In experiments on unstrained Cu (fcc, Fm-3m), the density is 8.9 g/cm³ (298 K). DFT (PBEsol) predicts that Cu [Fm-3m] (+0.75% biaxial strain in the (001) plane) has a mass density of 9.304 g/cc, an average nearest-neighbor distance ⟨d_NN⟩ of 2.514 Å, a minimum first-shell coordination distance d_min of Cu of 2.514 Å, a longest Cu bond length in the first coordination shell of 2.538 Å and a strain perpendicular to the (001) plane of -1.173 %.
DFT (PBE) gives Ni4Pt2GeSi5 [Pm] a mass density of 8.861 g/cc, an average nearest-neighbor distance ⟨d_NN⟩ of 2.368 Å, a lattice parameter along the a axis of 5.809 Å, a length of lattice vector b of 3.368 Å, a c-axis lattice parameter of 8.043 Å and an angle between the a and c axes of the conventional cell of 93.55 °.
r2SCAN meta-GGA gives cesium copper germanide (Cs3CuGe4) [Cmcm] a mass density of 4.37 g/cc, an energy above the convex hull of competing phases of 97 meV per atom and a cohesive energy of 2.85 eV/atom.
r2SCAN meta-GGA gives Li4PtAg intermetallic [P-3m1] a mass density of 6.32 g/cc, an energy above the convex hull of competing phases of 5 meV per atom, a cohesive energy of 2.82 eV/atom and a total DOS at the Fermi energy of 0.26 per eV per atom.
DFT (PBE) gives hafnium niobium telluride (Hf2NbTe2) [I4/mmm] a mass density of 9.25 g/cc, an energy above the convex hull of competing phases of -34 meV per atom, a cohesive energy of 5.51 eV/atom and a total DOS at the Fermi energy of 0.48 per eV per atom.
DFT (PBEsol) gives Hf2TiCN2 [P-3m1] a mass density of 11.18 g/cc, an average nearest-neighbor distance ⟨d_NN⟩ of 2.211 Å, a lattice parameter along the a axis of 3.157 Å, a c-axis lattice parameter of 7.659 Å and a Ti-site bond length averaged over the 6 nearest neighbours of 2.170 Å.
r2SCAN+rVV10 predicts that rubidium platinum selenide (Rb2Pt3Se4) [Fmmm] has a mass density of 7.41 g/cc, an energy above the convex hull of competing phases of 14 meV per atom and a cohesive energy of 4.19 eV/atom.
r2SCAN meta-GGA gives Pa2HfIn4 intermetallic [P4/mbm] a mass density of 10.05 g/cc, an energy above the convex hull of competing phases of 241 meV per atom, a cohesive energy of 4.08 eV/atom and a total DOS at the Fermi energy of 1.14 per eV per atom.
r2SCAN meta-GGA gives BaPdAg [P63/mmc] a mass density of 7.01 g/cc, an energy above the convex hull of competing phases of 59 meV per atom, a cohesive energy of 3.41 eV/atom and a total DOS at the Fermi energy of 0.34 per eV per atom.
r2SCAN+rVV10 predicts that Mg3SbAs [I212121] has a mass density of 3.39 g/cc, an energy above the convex hull of competing phases of 40 meV per atom and a cohesive energy of 2.86 eV/atom.
Experiment gives Mn2Mo3O8 (P63mc) a density of 5.85 g/cm³ (X-ray lattice constants). r2SCAN+U predicts that Mn2Mo3O8 [R3m] has a mass density of 5.63 g/cc.
DFT (PBE) gives C15 LaOs2 [Fd-3m] (no spin) a mass density of 14.80 g/cc, a cohesive energy of 7.03 eV/atom and a total DOS at the Fermi energy of 1.22 per eV per atom.
r2SCAN meta-GGA predicts that Zr2Ga intermetallic [I4/mcm] has a mass density of 6.87 g/cc and a total DOS at the Fermi energy of 0.90 per eV per atom.
r2SCAN+U+rVV10 predicts that cesium silver chromium chloride (Cs2AgCrCl6) [P-3m1] has a mass density of 3.83 g/cc and an energy above the convex hull of competing phases of 15 meV per atom.
Experimentally, LiFeSnO4 (ramsdellite, Pnma) has a density of 5.32 g/cm³ (powder, high-temperature form). r2SCAN+U gives LiFeSnO4 [Cmc21] a mass density of 5.30 g/cc and an energy above the convex hull of competing phases of 19 meV per atom.
r2SCAN meta-GGA gives cesium silver fluoride (Cs4Ag2F11) [P4mm] a mass density of 4.33 g/cc and a cohesive energy of 3.14 eV/atom.
r2SCAN meta-GGA predicts that manganese iridium germanide (Mn6IrGe) [Fm-3m] has a mass density of 8.71 g/cc, an energy above the convex hull of competing phases of 46 meV per atom, a cohesive energy of 4.01 eV/atom and a total DOS at the Fermi energy of 0.79 per eV per atom.
In the lab, NbSi2 (hexagonal, P6222) shows a density of 5.7 g/cm³ (298 K). r2SCAN+rVV10 gives C54 niobium disilicide a mass density of 5.66 g/cc, an energy above the convex hull of competing phases of 26 meV per atom, a cohesive energy of 6.00 eV/atom and a total DOS at the Fermi energy of 0.27 per eV per atom.
r2SCAN meta-GGA gives CsLiPt intermetallic [P4/nmm] a mass density of 6.85 g/cc and a cohesive energy of 2.87 eV/atom.
DFT (PBE) predicts that TaW [Pm-3m] has a mass density of 17.78 g/cc, an energy above the convex hull of competing phases of -32 meV per atom, a cohesive energy of 8.36 eV/atom and a total DOS at the Fermi energy of 0.80 per eV per atom.
When V2O5 (Pmmn) is measured, the density is 3.36 g/cm³ (293 K) and the cohesive energy is 5.6292 eV per atom (0 K). r2SCAN+rVV10 predicts that α-V2O5 [Pmmn] has a mass density of 3.50 g/cc and a cohesive energy of 5.94 eV/atom.
r2SCAN+rVV10 gives RbGaF4 [Cmcm] a mass density of 4.12 g/cc, an energy above the convex hull of competing phases of 23 meV per atom and a cohesive energy of 4.28 eV/atom.
r2SCAN meta-GGA gives YIr2PtGa2 [Cmmm] a mass density of 13.00 g/cc, a cohesive energy of 5.77 eV/atom and a total DOS at the Fermi energy of 0.42 per eV per atom.
r2SCAN meta-GGA predicts that Pb(BH4)2 [P-3m1] has a mass density of 3.28 g/cc and a cohesive energy of 3.10 eV/atom.